Computed values

When SrMgAsH (space group P3m1) (temperature: 300) is calculated with self-consistent phonons (a learned potential corrected by r2SCAN, on DFT's structure as the potential relaxed it when warm), the vibrational free energy at room temperature from SCPH with an r2SCAN-corrected potential is 19.5 meV atom⁻¹, the SCPH vibrational entropy S_vib at room temperature (r2SCAN-corrected potential) is 108.8 J/(mol K) and the dynamical stabilization temperature (SCPH, r2SCAN-corrected potential) is 0.0 K. When the Y-Ag compound YAg (space group No. 221) is calculated with PBEsol, the coefficient of linear expansion at room temperature averaged over the three principal axes is 13.03 ppm/K, the average Grüneisen parameter at room temperature is 1.642, the heat capacity Cp at room temperature is 50.86 J/(mol K) and the entropy at 298.15 K is 94.34 J/(mol K). When LiZnP (space group F-43m) is calculated with PBEsol, the frequency of the lowest Γ-point optical mode (negative values denote imaginary frequencies) is 236.0 cm⁻¹, the coefficient of linear expansion at room temperature averaged over the three principal axes is 15.00 ppm/K, the average Grüneisen parameter at room temperature is 1.345, the heat capacity Cp at room temperature is 66.12 J/(mol K) and the entropy at 298.15 K is 73.47 J/(mol K). We ran PET-OMAD-S (machine-learned potential) on calcite-type GaBO3 (space group R-3c) and found that its frequency of the lowest Γ-point optical mode (negative values denote imaginary frequencies) is 200.9 cm⁻¹, its coefficient of linear expansion at room temperature averaged over the three principal axes is 6.801 ppm/K, its average Grüneisen parameter at room temperature is 1.291, its heat capacity Cp at room temperature is 78.95 J/(mol K) and its entropy at 298.15 K is 66.70 J/(mol K). We ran PET-OMAD-S (machine-learned potential) on ordered In0.5Al0.5Sb (space group No. 156) and found that its entropy at 298.15 K is 78.68 J/(mol K). We ran a learned potential, harmonic, at constant volume, on a structure that the potential relaxed and DFT didn't on Pb4B5P5O24 (space group No. 146) and found that its harmonic phonon heat capacity at 298 K calculated with a machine-learned potential is 570 J/(mol K). We ran PBEsol, harmonic on CsCdBr3 (space group Imma) and found that its ratio of upper to lower edge frequency of the lowest phonon band gap (PBEsol, 1 if no gap) is 1, its PBEsol zero-point energy is 13.5 meV atom⁻¹ and its phonon entropy at 298 K calculated with the PBEsol functional is 278.0 J/(mol K). When the Hf-Au-Be compound Hf2AuBe2 (space group No. 127) (element: Au) is calculated with PBEsol, harmonic, at constant volume, the isochoric heat capacity at T = 298 K from harmonic lattice dynamics (DFT-PBEsol) is 104.5 J/(mol K).